DFT results

Pd3Sn (Fm-3m) by HSEsol -> volume of the conventional unit cell (Z = 4) 249.6 Å³
C54 TiSi2 (Fddd) by HISS -> unit cell volume (Z = 8) 328.0 Å³
CsRh8Zn2Ga2As3 (P4/mmm) by r2SCAN meta-GGA -> volume of the conventional unit cell (Z = 1) 274.7 Å³
Sc3GaPb (Pm-3m) by DFT-LDA -> cell volume (5 atoms) 120.0 Å³
K2NiO2 (I4/mmm) by GGA-PBEsol -> unit cell volume 193.9 Å³, number of atoms in the cell 10
Tl2O (R-3m) by r2SCAN+rVV10 -> unit cell volume (hexagonal axes, 18 atoms) 407.0 Å³
Fe3Ga2Si4 (Cmcm) by HISS -> unit cell volume (36 atoms) 426.5 Å³
Ba2CaTaO6 (C2/m) by GGA-PBEsol -> conventional cell volume 301.6 Å³, number of atoms in the cell 20
Ga2NSb (P3m1) by r2SCAN meta-GGA -> conventional cell volume 76.39 Å³, number of formula units Z 1
CoNi6Sb (P4/mmm) by PET-OMat-S (machine-learned potential) -> volume of the conventional unit cell (8 atoms) 95.08 Å³
BiSO (I4/mmm) by optB88-vdW -> unit cell volume (12 atoms) 236.5 Å³
Ca4MgPt (F-43m) by r2SCAN meta-GGA -> unit cell volume 2981 Å³, number of atoms in the cell 96
NaTi2(AsO4)3 (R-3c) by r2SCAN meta-GGA -> cell volume V (hexagonal axes) 1516 Å³, number of formula units Z 6, volume per atom 14.04 Å³
Sm4V4Pd8C (P4/mmm) by GGA-PBE -> volume of the conventional unit cell 308.2 Å³, number of atoms in the cell 17
Li2MgHfO4 (I-4m2) by r2SCAN meta-GGA -> cell volume (16 atoms) 156.2 Å³, volume per atom 9.760 Å³
KScS2 (P63/mmc) by r2SCAN+rVV10 -> conventional cell volume 181.4 Å³, number of formula units Z 2
MoRu2Si (P4/mmm) by r2SCAN+SOC -> unit cell volume (4 atoms) 53.66 Å³
AgIn (P-6m2) by PET-OMat-S (machine-learned potential) -> volume of the unit cell (Z = 1) 42.94 Å³
Mg3WPd12 (P4/mmm) by GGA-PBEsol -> unit-cell volume (Z = 1) 237.6 Å³, volume per atom 14.85 Å³
RhCu2Al6 (P2/m) by PET-OMAD-S (machine-learned potential) -> volume of the unit cell 144.7 Å³, number of atoms in the cell 9
HfVSe3Te (Pm) by rVV10 -> volume of the unit cell 296.6 Å³, number of formula units Z 2
HgN6 (P21/c) by rev-vdW-DF2 -> conventional cell volume (Z = 4) 468.4 Å³, volume per atom 16.73 Å³
RaPdCl6 (R-3m) by r2SCAN+rVV10 -> conventional cell volume (hexagonal axes) 614.5 Å³, number of formula units Z 3
Ga3N2 (P3m1) by r2SCAN meta-GGA -> unit cell volume 129.2 Å³, number of formula units Z 2
CaAgHgBr5 (C2/c) by r2SCAN+rVV10 -> volume of the conventional unit cell (32 atoms) 1089 Å³
Ta2Nb (P4/nmm) by GGA-PBEsol -> unit cell volume (6 atoms) 105.7 Å³
tetragonal KO2 (I4/mmm) by revTPSS -> unit-cell volume 106.1 Å³, number of atoms in the cell 6, volume per atom 17.69 Å³
PbMg3Se2Te2 (R3m) by PET-MAD-S 1.6 (machine-learned potential) -> cell volume (hexagonal axes, 24 atoms) 612.2 Å³, volume per atom 25.51 Å³
AgCrSe2 (R3m) by r2SCAN meta-GGA -> unit cell volume (hexagonal axes, Z = 3) 254.3 Å³
Ru2PdSi2 (P4/mbm) by r2SCAN meta-GGA -> conventional cell volume 132.9 Å³, number of formula units Z 2
Ru3RhAl4 (I4/mmm) by PET-OMAD-S (machine-learned potential) -> cell volume V (Z = 2) 209.8 Å³
Sr2CaBr6 (C2/m) by rev-vdW-DF2 -> unit cell volume (18 atoms) 610.7 Å³